First-principles data

| crystal | space group | theory | result |
|---|---|---|---|
| Lu₆TeO₁₂ | R3̄, rhombohedral | r²SCAN | cell volume V (hexagonal axes) 736.2 Å³; number of formula units Z 3 |
| K₃Au₂I | P4/mmm, tetragonal | GGA-PBEsol | volume of the unit cell (6 atoms) 193.2 Å³ |
| TaNi | Pmma, orthorhombic | r²SCAN | unit cell volume 56.28 Å³; number of atoms in the cell 4 |
| Cu₃Ag₂Zn | Cmmm, orthorhombic | r²SCAN | unit-cell volume (24 atoms) 332.1 Å³ |
| RbAlAs₂S₅ | C2, monoclinic | r2SCAN+rVV10 | volume of the conventional unit cell (Z = 2) 487.6 Å³ |
| NiPd₅ | C2/m, monoclinic | MACE-MPA-0 (machine-learned potential) | cell volume V (12 atoms) 177.3 Å³ |
| SiO₂ (silicon dioxide) | Cc, monoclinic | Vashishta (force field) | conventional cell volume 346.2 Å³; number of formula units Z 8 |
| LiMgPtIn | F-43m | r²SCAN | cell volume 268.0 Å³; number of atoms in the cell 16 |
| Cs2TeI6 | Fm-3m | r2SCAN+D3 | unit cell volume 1622 Å³; number of formula units Z 4 |
| WC-type hafnium monosulfide | - | r²SCAN | volume of the conventional unit cell 34.24 Å³; number of atoms in the cell 2; volume per atom 17.12 Å³ |
| Y₃Ru₂Ni | P4/mmm, tetragonal | GGA-PBEsol | volume of the unit cell 112.7 Å³; number of formula units Z 1 |
| Ga₃BN₃P | Cm, monoclinic | PET-OMat-S (machine-learned potential) | volume of the conventional unit cell (Z = 2) 193.8 Å³ |